First-principles data

When a (001)-oriented surface of tetragonal cadmium diphosphide (outermost layer Cd, subsurface P, from the bulk band edges) is calculated with HSE06, the surface electron affinity is 2.9 eV.
When a (11-23)-oriented surface of huntite-type holmium aluminum borate (outermost layer a half-occupied layer of O, subsurface Al (out of Al2BO), B, 2 O (out of 3 O), a half-occupied layer of O, O, a half-occupied layer of B, Al, 2 O, 2 O, Al2B (out of Al2BO) and B, from the bulk band edges) is calculated with HSE06 (remark: 4f levels left out), the surface electron affinity is 1.1 eV.
When the (01-12) surface of Fe2(SO4)3 [R-3] (ending in half a plane of O over O, from the bulk band edges) is calculated with r²SCAN+U, the surface electron affinity is 6.5 eV.
When the (110) surface of Mg2Ti3O8 [C2/m] (ending in O over O and MgTi, from the bulk band edges) is calculated with HSE06, the surface electron affinity is 3.8 eV.
We ran r2SCAN on a (10-14)-oriented surface of rhombohedral zinc hexafluorostannate (ZnSnF6) [R-3, No. 148] (outermost layer a half-occupied layer of F, subsurface a half-occupied layer of F and ZnSnF2, from the bulk band edges) and found that its surface electron affinity is 6.0 eV.
We ran r²SCAN+U on a (111)-oriented surface of cubic ZnMo2O4 [Fd-3m, No. 227] (outermost layer a half-occupied layer of Mo, subsurface Zn, from the bulk band edges) and found that its surface electron affinity is 1.4 eV.
We ran r2SCAN on a (001)-oriented surface of T-yttrium tantalate [I41/a, No. 88] (outermost layer 2 O, subsurface YTa, from the bulk band edges) and found that its surface electron affinity is 2.9 eV.
We ran HSE06 on a (111)-oriented surface of cubic double perovskite Sr2GaSbO6 (outermost layer a half-occupied layer of Ga, subsurface SrO3, from the bulk band edges) and found that its surface electron affinity is 2.8 eV.
When the (100) surface of Zr2SeS3 [C2/m] (ending in Se over 3 S, from the bulk band edges) is calculated with r²SCAN+rVV10, the surface electron affinity is 5.5 eV.
When a (100)-oriented surface of CF-type monocalcium aluminate (outermost layer Ca, subsurface O, from the bulk band edges) is calculated with r2SCAN, the surface electron affinity is -0.5 eV.
We ran r2SCAN on the (100) surface of RbCaSb [P4/nmm] (8.0 Å film) and found that its surface electron affinity is 2.4 eV.
When a (001)-oriented surface of tetragonal In2AlP3 [I-4m2, No. 119] (outermost layer a half-occupied layer of In, subsurface P and Al, from the bulk band edges) is calculated with r2SCAN, the surface electron affinity is 3.2 eV.
We ran r²SCAN+U on a (01-18)-oriented surface of rhombohedral nickel carbonate (NiCO3) [R-3c, No. 167] (outermost layer O, subsurface NiCO, from the bulk band edges) and found that its surface electron affinity is 3.2 eV.
When a (001)-oriented surface of orthorhombic CaFe3O5 [Cmcm, No. 63] (outermost layer a half-occupied layer of Fe, subsurface O, from the bulk band edges) is calculated with r²SCAN+U, the surface electron affinity is 3.2 eV.
When a (20-1)-oriented surface of monoclinic NiV4S8 [C2/m, No. 12] (outermost layer a half-occupied layer of Ni, subsurface S, 2 S, S and 3 V, from the bulk band edges) is calculated with r2SCAN, the surface electron affinity is 5.2 eV.
We ran r2SCAN on the (112) surface of SrCuF4 [I4/mcm] (ending in F over 2 F, F and Sr2Cu2, from the bulk band edges) and found that its surface electron affinity is 4.7 eV.